Within LDA, VZr2N3 (space group I4/mmm) (remark: not the ground state) is found to have a net magnetization of 0.0 μB per atom.

Within r²SCAN, WRe₂B (space group No. 62) is found to have a net magnetization of 0.0 μB per atom.

AgIn₅Se₈ (space group No. 111) was studied in r²SCAN, where its net magnetization equals 0.0 μB per atom.

Within r²SCAN, monazite-type BiPO₄ (space group No. 14) is found to have a net magnetization of 0.0 μB per atom.

Within r²SCAN, LiPt4Zn3 (space group P4/mmm) is found to have a net magnetization of 0.0 μB per atom.

defect chalcopyrite HgAl₂S₄ was studied in r2SCAN+D4, where its net magnetization equals 0.0 μB per atom.

Within r²SCAN, ScPdCu4 (space group F-43m) is found to have a net magnetization of 0.0 μB per atom.

Within r²SCAN, Ba₂SiTe₄ (space group No. 11) is found to have a net magnetization of 0.0 μB per atom.

BiHg₄S₂Cl₅ (space group No. 4) was studied in HSE06+D3, where its net magnetization equals 0.0 μB per atom.

Within r²SCAN, Zr₅Nb₁₁N₄ (space group No. 99) is found to have a net magnetization of 0.0 μB per atom.

Within r²SCAN, LiScS2 (space group P-3m1) is found to have a net magnetization of 0.0 μB per atom.

Within r2SCAN+rVV10, Ba2HgO2I2 (space group C2/m) is found to have a net magnetization of 0.0 μB per atom.

Within PBE, Nb₂IrB₂ (space group No. 58) is found to have a net magnetization of 0.0 μB per atom.

NaBa₄B₃P₆ (space group No. 229) was studied in r²SCAN, where its net magnetization equals 0.0 μB per atom.

Within r2SCAN+rVV10, RaSeS (space group Fmmm) is found to have a net magnetization of 0.0 μB per atom.

Within r²SCAN, LiZn2BO4 (space group I-42m) is found to have a net magnetization of 0.0 μB per atom.